When MgGeTeO6 (P-31c) is calculated with r2SCAN+rVV10, the volume of the unit cell is 192.4 Å³ and the number of formula units Z is 2. When Ba2SmInTe5 (Cmc21) is calculated with BEEF-vdW, the conventional cell volume is 1391 Å³, the number of atoms in the cell is 36 and the volume per atom is 38.64 Å³.